With DFT (PBEsol), we obtain for C7 Ge1 Pb7 Sn1 (P3m1) a unit cell volume of 311.9 Å³ and a number of formula units Z of 1.
With r2SCAN+D3(BJ), we obtain for Cl2 Xe1 (I4/mmm) a unit cell volume (6 atoms) of 260.6 Å³.
Calculations on Ba1 Ca1 Cu1 In1 (R3m) with HSE06 hybrid DFT yield a unit cell volume (hexagonal axes) of 433.8 Å³, a number of formula units Z of 3 and a volume per atom of 36.15 Å³.
Calculations on Ba2 La1 Ni1 O5 (Ima2) with r2SCAN meta-GGA yield a unit cell volume of 579.6 Å³ and a number of atoms in the cell of 36.
With DFT (PBEsol), we obtain for Al1 Ga1 Ni3 Zn2 (C2/m) a unit cell volume (Z = 2) of 180.9 Å³ and a volume per atom of 12.92 Å³.
Calculations on Co1 H2 (Fm-3m) with r2SCAN meta-GGA yield a unit cell volume (Z = 4) of 66.72 Å³.
Calculations on ScCu4Cd (F-43m) with optPBE-vdW yield a unit cell volume of 358.7 Å³ and a number of formula units Z of 4.
Calculations on MnVO3-I with r2SCAN+U yield a unit cell volume of 106.1 Å³ and a number of atoms in the cell of 10.
With r2SCAN meta-GGA, we obtain for As1 Ba1 O6 Sr1 Y1 (F-43m) a unit cell volume (40 atoms) of 535.5 Å³ and a volume per atom of 13.39 Å³.
Calculations on N8 Si3 Zr3 (Imm2) with DFT (PBE) yield a unit cell volume of 333.8 Å³ and a number of formula units Z of 2.
With MACE-MPA-0 (machine-learned potential), we obtain for La6Pb3O2 (I4/mmm) a unit cell volume (22 atoms) of 657.2 Å³.
Calculations on Ag1 Na1 Te1 (Pnma) with r2SCAN meta-GGA yield a unit cell volume of 302.8 Å³ and a number of atoms in the cell of 12.
With MACE-MPA-0 (machine-learned potential), we obtain for double perovskite LiLa2TaO6 a unit cell volume of 266.3 Å³ and a number of formula units Z of 2.
Calculations on Sn5SiGe6 (P31m) with r2SCAN meta-GGA yield a unit cell volume (12 atoms) of 327.8 Å³.
With SevenNet-l3i5 (machine-learned potential), we obtain for Nb1 O5 Sb1 (Cc) a unit cell volume (Z = 4) of 345.8 Å³.
Calculations on C12H14Cl2N2OS (P-1) with r2SCAN+rVV10 yield a unit cell volume (64 atoms) of 673.3 Å³.
With PET-OMat-S (machine-learned potential), we obtain for C3 Ge1 Si3 Sn1 (Cm) a unit cell volume of 225.2 Å³ and a number of formula units Z of 2.
With PET-OMAD-S (machine-learned potential), we obtain for Ag2 Al2 S3 Se1 (C2) a unit cell volume of 343.3 Å³ and a number of formula units Z of 2.
Calculations on Ni6BeSi (P4/mmm) with r2SCAN meta-GGA yield a unit cell volume of 81.04 Å³ and a number of formula units Z of 1.
With r2SCAN meta-GGA, we obtain for Ca7 O2 Pb3 (Cmmm) a unit cell volume (24 atoms) of 577.0 Å³ and a volume per atom of 24.04 Å³.
Calculations on PbTiAlSnO6 (Pm) with BLYP yield a unit cell volume of 140.4 Å³ and a number of atoms in the cell of 10.
With r2SCAN+rVV10, we obtain for Ta4H3 (I-43d) a unit cell volume (28 atoms) of 315.0 Å³.
With DFT (PBEsol), we obtain for Cs2 Na4 Rb2 S1 Se3 (I4mm) a unit cell volume of 738.6 Å³, a number of formula units Z of 2 and a volume per atom of 30.77 Å³.
Calculations on Ge4 Mo1 V1 (Cmme) with PET-OMat-S (machine-learned potential) yield a unit cell volume (Z = 4) of 363.6 Å³.
Calculations on Cu3 V1 (Pm-3m) with HSE06 hybrid DFT (remark: doubtful) yield a unit cell volume of 53.16 Å³ and a number of formula units Z of 1.
With r2SCAN meta-GGA, we obtain for Ca4 Cu1 (C2/m) a unit cell volume of 699.6 Å³ and a number of formula units Z of 4.
With r2SCANh, we obtain for langasite-type Ca3Ga3TaSi2O14 a unit cell volume of 281.8 Å³, a number of atoms in the cell of 23 and a volume per atom of 12.25 Å³.
Calculations on Br4 Rb2 S1 (I4/mmm) with DFT (PBEsol) yield a unit cell volume of 510.4 Å³ and a number of formula units Z of 2.
With r2SCAN meta-GGA, we obtain for Ca1 Cu1 Ir1 La1 (Amm2) a unit cell volume of 188.2 Å³ and a number of formula units Z of 2.
Calculations on Fe1 In1 O6 Te1 (P321) with r2SCAN+rVV10 yield a unit cell volume of 310.2 Å³ and a number of atoms in the cell of 27.
With r2SCAN meta-GGA, we obtain for Ag1 C2 Cs1 (C2/m) a unit cell volume (Z = 2) of 243.4 Å³.
With PBE+D3(BJ), we obtain for Sb4Se3Te3 (C2/m) a unit cell volume of 577.6 Å³ and a number of formula units Z of 2.